Calculated properties

formula, method, remark, Allen–Feldman κ at 100 K [W/mK], Allen–Feldman κ at 150 K [W/mK], Allen–Feldman κ at 200 K [W/mK], Allen–Feldman κ at 250 K [W/mK], Allen–Feldman κ at 400 K [W/mK], Allen–Feldman κ at 500 K [W/mK]
amorphous (SnO₂)₀.₆₆(ZnO)₀.₂₇(HfO₂)₀.₀₇, r2SCAN+rVV10, a learned potential made the glass; this method failed its lab check; its conductivities tend to be low, 0.437, 0.585, 0.689, 0.762, 0.877, 0.911